Calculated properties

BHf4P3 (Pm-3m), at 6 GPa
functional: MS1
theoretical band gap Eg: 0.0 eV